First-principles data

Within r²SCAN+rVV10, KSn2Cl5 (I4/mcm) is found to have a cell volume (32 atoms) of 860.2 Å³.
VMgF6 (Fm-3m) was studied in r2SCAN, where its cell volume equals 441.6 Å³ and its number of formula units Z equals 4.
Within B3LYP, perovskite MnEuO3 is found to have a cell volume (Z = 4) of 242.4 Å³.
Within vdW-DF3-opt2, BiInCu (P63mc) is found to have a cell volume of 142.6 Å³, a number of atoms in the cell of 6 and a volume per atom of 23.77 Å³.
Th2LiNa3S6 (C2/m) was studied in r2SCAN, where its cell volume equals 571.0 Å³, its number of formula units Z equals 2 and its volume per atom equals 23.79 Å³.
Cd2BaSb2 (P-3m1) was studied in PBE, where its cell volume equals 167.6 Å³, its number of atoms in the cell equals 5 and its volume per atom equals 33.53 Å³.
Within r²SCAN+rVV10, MnTiSb2 (P-3m1) is found to have a cell volume of 86.00 Å³, a number of formula units Z of 1 and a volume per atom of 21.50 Å³.
Within LDA, GeSi2 (Imma) is found to have a cell volume (Z = 4) of 246.3 Å³.
Within r2SCAN, NbLiTe2 (P63/mmc) is found to have a cell volume (Z = 2) of 183.8 Å³ and a volume per atom of 22.97 Å³.
Within r2SCAN, Sn6SiC (P3m1) is found to have a cell volume of 226.6 Å³, a number of formula units Z of 1 and a volume per atom of 28.33 Å³.
Within r2SCAN, YOF (Pnma) is found to have a cell volume of 164.6 Å³, a number of atoms in the cell of 12 and a volume per atom of 13.72 Å³.
Within r2SCAN, rutile-type NiF2 is found to have a cell volume (Z = 2) of 66.06 Å³ and a volume per atom of 11.01 Å³.
Within PBE+U, Mn9Zn2CuO16 (C2) is found to have a cell volume of 636.7 Å³ and a number of atoms in the cell of 56.
Within HSE03, BaLaZn3In (P3m1) is found to have a cell volume (Z = 1) of 167.9 Å³.
Within PBEsol, Pb3S2Se (I4/mmm) is found to have a cell volume of 319.4 Å³, a number of atoms in the cell of 12 and a volume per atom of 26.62 Å³.
GeSi5 (C2/m) was studied in PBEsol, where its cell volume (24 atoms) equals 490.9 Å³.
PuTa2Ru3 (P4/mmm) was studied in r2SCAN, where its cell volume (6 atoms) equals 103.7 Å³ and its volume per atom equals 17.28 Å³.
alpha-CsPbI3 (Pm-3m) was studied in PBEsol, where its cell volume equals 244.8 Å³, its number of formula units Z equals 1 and its volume per atom equals 48.97 Å³.
Co4AlTa (F-43m) was studied in PBEsol, where its cell volume equals 283.8 Å³ and its number of atoms in the cell equals 24.
Pt3Ir6Zr2Hf (C2/m) was studied in PBEsol, where its cell volume equals 368.5 Å³ and its number of atoms in the cell equals 24.
Within r2SCAN, Li4Br3Cl (Pm-3m) is found to have a cell volume (8 atoms) of 157.3 Å³.
Within RPBE, B1 KCl is found to have a cell volume of 284.4 Å³ and a number of atoms in the cell of 8.
Within r2SCAN, IrCo3Lu2 (P63/mmc) is found to have a cell volume of 184.4 Å³ and a number of atoms in the cell of 12.
C9H20O4S2 (P-1) was studied in r²SCAN+rVV10, where its cell volume equals 576.8 Å³ and its number of formula units Z equals 2.